| Crystal | Symmetry | Functional | Mean nearest-neighbour (NN) distance of gallium for a coordination number of 4 [angstrom] | Mean nearest-neighbour (NN) distance of aluminum for a coordination number of 4 [angstrom] |
|---|---|---|---|---|
| monoclinic Al$_{2}$Ga$_{2}$N$_{3}$P | Cm, monoclinic | r2SCAN | 2.074 | 2.005 |